Calculated properties

DFT-PBEsol gives AlSb (remark: doubtful) a volume of the conventional unit cell (Z = 4) of 232.9 Å³.
DFT-r2SCAN gives Zn₂Hg₂MgS₅ (space group C222₁) a volume of the conventional unit cell of 905.5 Å³ and a number of formula units Z of 4.
rev-vdW-DF2 gives Fe2MnGa (space group Fm-3m) a volume of the conventional unit cell of 180.3 Å³ and a number of atoms in the cell of 16.
DFT-PBEsol predicts that CuNa₅O₂Te (space group P4/mmm) has a volume of the conventional unit cell of 184.1 Å³ and a number of formula units Z of 1.
DFT-r2SCAN gives Pb7Sn (space group P3m1) a volume of the conventional unit cell of 329.0 Å³ and a number of formula units Z of 1.
r2SCAN+SOC predicts that Zn₂Rh₃Ta (space group P4/mmm) has a volume of the conventional unit cell (Z = 1) of 85.89 Å³.
OFR2 predicts that PtPd₂TcO₆ (space group Cmmm) has a volume of the conventional unit cell of 222.5 Å³ and a number of formula units Z of 2.
GFN1-xTB (tight binding) predicts that In3Ga2AlN6 (space group Cm) has a volume of the conventional unit cell (Z = 2) of 353.9 Å³ and a volume per atom of 14.74 Å³.
DFT-r2SCAN gives Ga₄InN₃As₂ (space group R3m) a volume of the conventional unit cell (hexagonal axes) of 493.2 Å³ and a number of atoms in the cell of 30.
DFT-PBEsol gives Ge₄As₇N (space group R3) a volume of the conventional unit cell (hexagonal axes) of 683.9 Å³ and a number of formula units Z of 3.
DFT-r2SCAN predicts that AlIn₂Ag₆ (space group C2/c) has a volume of the conventional unit cell (36 atoms) of 663.1 Å³.
DFT-PBEsol gives ZrTiAgIn (space group P4mm) a volume of the conventional unit cell of 75.16 Å³ and a number of atoms in the cell of 4.